Computed values

formula; space group; functional; result
Cu3Au-type InPt3; -; r2SCAN; "strongest Raman line efficiency 0 ×10⁻⁹ per cm per sr; total Raman efficiency 0 ×10⁻⁹ per cm per sr"
V2GaMn2Se8; Imm2, No. 44; r2SCAN; "quadrupole coupling size (Ga) 7.56 MHz; highest NQR line (Ga) 4.29 MHz; field gradient Vzz (V) 1.15 ×10²¹ V/m²; field gradient's asymmetry (V) 0.25; quadrupole coupling size (V) 1.45 MHz; highest NQR line (V) 0.309 MHz"